DFT results

At the r²SCAN+rVV10 level, PuHIBr (R3m) shows a unit cell volume (hexagonal axes, 12 atoms) of 307.0 Å³ and a volume per atom of 25.58 Å³.
At the r²SCAN+U level, YVO3 (Pnma) shows a cell volume V of 225.8 Å³, a number of atoms in the cell of 20 and a volume per atom of 11.29 Å³.